Calculated properties

## V5Pd (Cmmm), -2.25% axial strain in the [001] direction
HSE results
lowest zone-centre optic mode frequency (negative when imaginary): 147.2 cm-1